Simulation summary

[EAM (force field)] PtPd5 in P-6m2: volume of the unit cell = 88.87 Å³, number of atoms in the cell = 6
[r2SCAN+U] BCrF6 in P-42m, no. 111: volume of the unit cell (Z = 1) = 86.80 Å³